When Hf3NiO [Cmcm] is calculated with PET-OMat-S (machine-learned potential), the unit cell volume is 311.6 Å³ and the number of atoms in the cell is 20. When Ti2Ni2PtSi [P2_1/m] is calculated with PBE, the unit cell volume (12 atoms) is 168.7 Å³.